First-principles data

When Ce2W3O12 (C2/c) is calculated with r2SCAN+U, the width of the fully spin-polarized energy window below the VBM is 2.75 eV and the absolute difference between majority- and minority-spin CBM energies is 0.08 eV.

When LiEu<sub>4</sub>C<sub>3</sub>N<sub>6</sub>I<sub>3</sub> (#194) is calculated with DFT-r2SCAN, the width of the fully spin-polarized energy window below the VBM is 2.91 eV and the absolute difference between majority- and minority-spin CBM energies is 0.61 eV.

When SrHgPaCl6 (P-31c) is calculated with r2SCAN+rVV10, the width of the fully spin-polarized energy window below the VBM is 0.81 eV and the absolute difference between majority- and minority-spin CBM energies is 0.40 eV.

We ran r2SCAN+U on sarcopside ferrous phosphate and found that its width of the fully spin-polarized energy window below the VBM is 0.03 eV and its absolute difference between majority- and minority-spin CBM energies is 0.03 eV.

We ran r2SCAN+U on KSrNpCl6 (P-31c) and found that its width of the fully spin-polarized energy window below the VBM is 2.20 eV and its absolute difference between majority- and minority-spin CBM energies is 0.84 eV.

We ran r2SCAN+U on V<sub>6</sub>SrO<sub>11</sub> (#11) and found that its width of the fully spin-polarized energy window below the VBM is 0.16 eV and its absolute difference between majority- and minority-spin CBM energies is 0.73 eV.

We ran DFT-r2SCAN on Ba<sub>6</sub>CmO<sub>8</sub> (#225) and found that its width of the fully spin-polarized energy window below the VBM is 0.73 eV and its absolute difference between majority- and minority-spin CBM energies is 2.07 eV.

When V<sub>5</sub>CoO<sub>12</sub> (#1) is calculated with r2SCAN+U, the width of the fully spin-polarized energy window below the VBM is 1.99 eV and the absolute difference between majority- and minority-spin CBM energies is 0.29 eV.

When FeMnLa<sub>2</sub>O<sub>6</sub> (#2) is calculated with r2SCAN+U, the width of the fully spin-polarized energy window below the VBM is 0.64 eV and the absolute difference between majority- and minority-spin CBM energies is 1.05 eV.